Ca2Br7Cl (space group P1) by rVV10 (remark: doubtful: it includes the strain energy of another functional's geometry) -> energy of mixing from CaCl4 and CaBr4 in the P-1 structure 24.20 meV/atom